Hf4Se in I-42d by r2SCAN → total magnetic moment 0.00 μB per formula unit
CsMnFe2Se4 in P2 by r2SCAN → net moment per formula unit 0.00 μB
CoNiBr4 in C2/m by PBE+U (remark: another spin order may be lower) → total magnetic moment per formula unit 5.00 μB
La2IBr2 in C2/m by r2SCAN+rVV10 → magnetic moment per formula unit 0.13 μB